Computed values

With r²SCAN, we obtain for La$_{3}$Y$_{5}$O$_{12}$ (P1) a phonon frequency ω of the mode with the highest Raman intensity of 347 cm⁻¹, a percentage contribution of the strongest mode to the total integrated Raman intensity of 12, a Raman efficiency dS/dΩ of the most intense line of 41 ×10⁻⁹ per cm per sr, a Raman efficiency summed over all modes of 340 ×10⁻⁹ per cm per sr and an average electronic dielectric constant of 3.87.